[DFT-r2SCAN] HfAs2 in P4/nmm: reflectance (450 nm) = 52 %, reflectance (550 nm) = 54 %, reflectance (633 nm) = 52 %, reflectance (650 nm) = 52 %